Computed values

When SmCOB (Ca4SmO(BO3)3) (space group Cm, no. 8) is calculated with DFT (r2SCAN) (remark: signs depend on the cell's orientation), the r11 is 0.89 pm/V, the r13 is 0.72 pm/V, the r23 is -0.69 pm/V and the r51 is 0.35 pm/V. We ran r2SCAN and r2SCAN+rVV10 on CdZn2Se3 (space group Cc, no. 9) (remark: signs depend on the cell's orientation) and found that its r33 is -3.19 pm/V, its r21 is -2.31 pm/V, its r11 is 2.29 pm/V, its r62 is -2.29 pm/V, its r23 is 1.70 pm/V and its r13 is 1.65 pm/V. When low cristobalite (silica) is calculated with DFT (r2SCAN) (remark: signs depend on the cell's orientation), the r41 is 0.04 pm/V. We ran DFT (r2SCAN) on Ag2AlSbS4 (space group P1, no. 1) (remark: signs depend on the cell's orientation) and found that its r42 is -3.19 pm/V, its r41 is -3.17 pm/V, its r22 is -2.47 pm/V, its r33 is -2.37 pm/V, its r43 is -2.03 pm/V and its r61 is 1.65 pm/V.